Simulation summary

With DFT-r2SCAN, we obtain for BaPd (space group Pnma) a L* value of 70, a CIE 1976 a* coordinate of 0.00, a CIELAB b* of 0.00 and a chroma (C*_ab) of 1. Calculations on C on P's site in Sr2ZnBiP (space group P21/m) (in the growth that favours it most) with r2SCAN+rVV10 with HSE06 band edges yield a formation energy (charge 0, Fermi level at VBM) of 2.81 eV and a formation energy (charge -1, Fermi level at VBM) of 2.97 eV. Calculations on Hf2MnPt (space group P4/mmm) with DFT-r2SCAN yield a bulk modulus K of 187 GPa. With DFT-r2SCAN, we obtain for NbNiGa (space group P-6m2) a worst-axis ρ_0λ of 32.2 ×10⁻¹⁶ Ω m². With DFT-r2SCAN, we obtain for CaPd2Zn2 (space group I4/mmm) (remark: metallic, and in good metals electrons carry most of the heat) a ratio of bulk to shear moduli (K/G) of 3.16, a longitudinal speed of sound of 4.28 km/s, a transverse wave speed c_T of 2.02 km/s, an average sound velocity of 2.27 km/s, a T_D of 256 K and a κ_ph,min of 0.66 W/m·K. Calculations on Li3Ag2AuAt6 (space group P31m) with DFT-HSE06 yield a calculated density of 6.248 g/cm3, a mean nearest-neighbour distance of 2.889 Å, a length of lattice vector a of 8.237 Å, a c-axis length of 7.660 Å, an avg. distance from Ag to its 4 NNs of 2.942 Å and an avg. distance from Au to its 4 NNs of 2.894 Å. With DFT-r2SCAN, we obtain for WIrP (space group Pnma) a L* value of 79, a CIE 1976 a* coordinate of 1, a CIELAB b* of 1 and a chroma (C*_ab) of 1. Calculations on MgNiAu6 (space group P4/mmm) with DFT-r2SCAN yield a plasma frequency ω_p of 5.88 eV, an RMS Fermi velocity of 7.88 ×10⁵ m/s, a ρ_0 × λ of 12.0 ×10⁻¹⁶ Ω m², a min. plasma freq. of 5.65 eV, an ω_p,max of 6.30 eV and a resistivity–mean free path product along the best axis of 10.6 ×10⁻¹⁶ Ω m².